DFT results

crystal, space group, functional, unit cell volume (hexagonal axes) [Å³], number of atoms in the cell
LiPt2Bi4, No. 166, r2SCAN+D4, 517.9, 21